crystal; symmetry; theory; result
trigonal Rb3Na2UF9; #164; r²SCAN+U shifted to the HSE06 gap; "index of refraction at 589 nm for light polarized perpendicular to the c-axis 1.45; refractive index for 589 nm light polarised parallel to the c-axis 1.47"
monoclinic Cs2ThBr8; #12; r²SCAN+rVV10 shifted to the HSE06 gap; "refractive index for 589 nm light polarised parallel to the b-axis 1.68; 589 nm refractive index for polarization 56° off the c-axis 1.71; refractive index at 589 nm for light polarized at 26° to a 2.21"
orthorhombic K2BaCdAs2; #26; r²SCAN+rVV10 shifted to the HSE06 gap; "refractive index n_a at 589 nm 3.70; refractive index for 589 nm light polarised parallel to the b-axis 3.30; refractive index for 589 nm light polarised parallel to the c-axis 3.46"
monoclinic EuLuF5; #15; r²SCAN shifted to the HSE06 gap; "refractive index n_a at 589 nm 1.61; RI (λ = 589 nm, ⊥ ab plane) 1.62; refractive index for 589 nm light polarised parallel to the b-axis 1.62"